Computed values

We ran r2SCAN on Zr₅Al₃P (space group P6₃/mcm) and found that its Zr 4d PDOS per atom integrated over occupied states is 3.1, its barycentre of the filled part of the Zr 4d band referenced to the Fermi energy is -1.67 eV, its Al 3p PDOS per atom integrated over occupied states is 2.4, its barycentre of the filled part of the Al 3p band referenced to the Fermi energy is -1.71 eV, its P 3p PDOS per atom integrated over occupied states is 3.5 and its barycentre of the filled part of the P 3p band referenced to the Fermi energy is -3.93 eV.
We ran DD-RSH-CAM on interstitial H in In4AsP3 (space group Amm2) and found that its donor level (+1/0) above Ev is 1.14 eV and its donor ionization energy (+1/0) is 0.00 eV.
When the (112̄0) face of Mn₃Fe₃Si₂ (space group R3m) is calculated with r2SCAN, the surface energy σ is 1.8 J m⁻².
When Y₄GeS₃ (space group I4/mmm) is calculated with r2SCAN, the ωp is 4.57 eV, the √⟨v_F²⟩ is 7.58 ×10⁵ m/s, the product of electrical resistivity ρ and carrier mean free path λ is 18.3 ×10⁻¹⁶ Ω m², the minimum plasma frequency is 4.26 eV, the largest principal plasma frequency is 4.72 eV and the figure of merit ρλ along the optimal transport axis is 17.4 ×10⁻¹⁶ Ω m².
When Sr₂SnRuO₆ (space group Fm3̄m) is calculated with r2SCAN, the density of states at the Fermi level with spin-orbit coupling is 0.09 per eV per atom.
We ran HSE06 on BaSrYSbO₆ (space group F4̄3m) and found that its clamped-ion dielectric permittivity ε(∞) is 3.67, its refr. index is 1.92, its birefringence is 0.000, its sub-bandgap reflectance is 0.099 and its clamped-ion polarisability is 16.5 Å³ per formula unit.
We ran r2SCAN+rVV10 on a ScRh₃ (100)/PbSe (100) stack and found that its minimum atom–atom distance between film and substrate is 2.37 Å.
When the (310) face of strontia (space group Pm3̄m) is calculated with r2SCAN (remark: perhaps lowered by a distortion), the surface energy σ is 0.7 J m⁻².
When strontium magnesium diphosphate (space group P2₁/c) (for T = 300 K) is calculated with r2SCAN, the third-order force as a percentage of the second-order force for classical thermal displacements is 14, the four-phonon share of heat-carrying phonon scattering in per cent is 13 and the wave-like tunneling share of κL in percent is 20.
We ran r2SCAN on CsYCdCl₆ (space group P312) (in the unit cell of CsYCdBr₆) and found that its frequency of the lowest Γ-point optical mode (negative values denote imaginary frequencies) is 22.71 cm^-1, its ⟨ε∞⟩ is 2.314, its n_avg (long-wavelength limit, mean over directions) is 1.521 and its birefringence n∥ − n⊥ relative to the optic axis is -0.100.
We ran rVV10 on SnH₂Br₂ (space group C2/c) and found that its theoretical band-gap energy is 3.0 eV.
When Ru₂WO₆ (space group I4₁/amd) is calculated with r2SCAN, the cell volume per atom is 14 Å^3/atom.
When SrPtP (space group P6̄m2) is calculated with r2SCAN, the heat of formation is -1.2 eV atom⁻¹.
We ran HSE06 on BaSr₂MnBr₈ (space group P2/m) and found that its maximum absolute site-projected moment within Mn spheres is 4.58 μ_B.
When Co₃Ag₃O₄ (space group R3̄m) is calculated with r2SCAN (remark: not the ground state; without LO-TO splitting), the ω_max(Γ) is 662 cm^-1.
We ran r2SCAN on NbCoRu2 (space group P4/mmm) and found that its magnitude of CQ(Co) is 33.1 MHz, its highest pure quadrupole resonance frequency of cobalt is 7.06 MHz, its principal component of the electric field gradient at the ruthenium site is 2.51 ×10²¹ V/m², its EFG asymmetry (Ru) is 0.47, its magnitude of CQ(Ru) is 27.9 MHz and its highest pure quadrupole resonance frequency of ruthenium is 8.05 MHz.
When the (101̄2) face of ScHf₂N₃ (space group P3̄m1) is calculated with r2SCAN, the E_vac − EF is 1.9 eV.
In the lab, Mg2Ge (Fm-3m) shows a smallest direct gap of 1.64 eV (antifluorite, E0 transition at k = 0, tentative assignment, electroreflectance). When cubic dimagnesium germanide is calculated with vdW-DF-cx, the theoretical smallest direct gap is 1.084 eV.
We ran TPSS on RhNiSi4 (space group R-3m) and found that its density of states N(E) averaged over approximately EF ± 0.2 eV is 0.194 states/eV per atom.
We ran r2SCAN on the (110) face of CuBe₂GaS₄ (space group I4̄2m) (outermost layer Be₂S₂, subsurface CuGaS₂, from the bulk band edges) and found that its valence band maximum below the vacuum level is 5.9 eV.
We ran r2SCAN on Eu₅O₄(SeO₃)₂Br₃ (space group C2/m) and found that its cohesion energy is 4.75 eV atom⁻¹ and its density is 6.23 g/cc.
When the (110) face of Ta₄FeP (space group P4/mcc) (outermost layer half a layer of Ta, subsurface Ta, FeP, Ta, 2 Ta and Ta) is calculated with r2SCAN, the surface energy σ is 2.9 J m⁻².
We ran Boltzmann equation in r2SCAN on disilver trioxide (space group Fdd2) and found that its r2SCAN BTE coherent share of κ_lat at room temperature is 1.60 %, its max/min LTC anisotropy at room temperature (DFT-r2SCAN + BTE) is 2.58, its smallest eigenvalue of the κL tensor at room temperature (r2SCAN-BTE) is 12.96 W/(m·K), its mean relative phonon linewidth at room temperature (BTE, r2SCAN) is 0.54 % and its average lattice thermal conductivity at room temperature (r2SCAN) is 23.53 W/(m·K).
When CrPt6Zn (space group P4/mmm) is calculated with r2SCAN, the slope of ln(magnetic moment) vs. ln(volume) is 1.04 and the bulk modulus −V(∂P/∂V) is 235 GPa.
We ran r2SCAN+rVV10 on Cu₂ZnGeTe₃S (space group Cm) and found that its heat of formation is -0.3 eV atom⁻¹.
We ran r2SCAN on CuAu8Zn2 (space group C2/m) and found that its stiffness matrix element C46 is 12.4 GPa.
We ran r2SCAN on La₃NiPt (space group C2/m) and found that its magnetic moment at the Ni site is 0.03 μ_B.
We ran r2SCAN+rVV10 on RaAtF (space group P4/nmm) and found that its effective mass of electrons is 0.22 m_0.
When Ag₂SiS₃ (space group C2/c) is calculated with r2SCAN, the principal component of the electric field gradient at the silver site is 12.8 ×10²¹ V/m², the EFG asymmetry (Ag) is 0.79, the principal component of the electric field gradient at the silicon site is 2.98 ×10²¹ V/m² and the EFG asymmetry (Si) is 0.15.
We ran r2SCAN on CaMoB₃ (space group P2₁/m) and found that its Ca 3d partial density of states at the Fermi level per eV per Ca atom is 0.23, its Mo 4d partial density of states at the Fermi level per eV per Mo atom is 0.64 and its B 2p partial density of states at the Fermi level per eV per B atom is 0.083.
We ran r2SCAN shifted to the HSE06 gap on Mg3Nb2O8 (space group Cmce) and found that its direct absorption onset at α = 1 μm⁻¹ is 6.30 eV, its theoretical absorption onset energy minus bandgap is 0.19 eV, its direct absorption onset at α = 10 μm⁻¹ is 6.43 eV, its direct absorption coefficient at 589 nm is 0.00 per μm and its η_max of an ideal 0.5 μm thick solar cell (direct transitions only) is 0.0 %.
When rocksalt manganese monoxide (space group Fm3̄m) is calculated with HSEsol (remark: in its own antiferromagnetic order), the magnetic moment per atom is 0.0 Bohr magnetons per atom.